| formula | space group | theory | result |
|---|---|---|---|
| Cu3AgPb2Te6 | P1, triclinic | r2SCAN | conventional cell volume 371.2 Å³; number of formula units Z 1; volume per atom 30.93 Å³ |
| fcc scandium dihydride | - | PBE | conventional cell volume (Z = 4) 109.1 Å³ |
| Cs2CuO2 | I4/mmm, tetragonal | PBEsol | conventional cell volume (Z = 2) 250.6 Å³; volume per atom 25.06 Å³ |
| Y2ZnAl3 | P6_3/mmc, hexagonal | PET-OMAD-S (machine-learned potential) | conventional cell volume 233.4 Å³; number of atoms in the cell 12; volume per atom 19.45 Å³ |
| MnAuF6 | P-1, triclinic | r2SCAN+U | conventional cell volume (Z = 1) 109.9 Å³; volume per atom 13.74 Å³ |
| NaLi3Te2 | P-4m2, tetragonal | PBEsol | conventional cell volume 148.7 Å³; number of formula units Z 1; volume per atom 24.78 Å³ |
| InBAs2 | R3m, rhombohedral | r2SCAN | conventional cell volume (hexagonal axes) 249.6 Å³; number of formula units Z 3 |
| Pb2MnO4 | P-42_1c, tetragonal | revPBE | conventional cell volume 920.1 Å³; number of formula units Z 8; volume per atom 16.43 Å³ |
| magnesium germanium nitride | R-3m, rhombohedral | WC | conventional cell volume (hexagonal axes) 117.0 Å³; number of atoms in the cell 12 |
| Li2Ta4O11 | R-3c, rhombohedral | MACE-MPA-0 (machine-learned potential) | conventional cell volume (hexagonal axes) 1254 Å³; number of formula units Z 6 |
| half-Heusler LiCdSb | - | r2SCAN+rVV10 | conventional cell volume (Z = 4) 293.9 Å³ |
| Heusler LuCu2In | - | PBEsol | conventional cell volume 268.9 Å³; number of formula units Z 4 |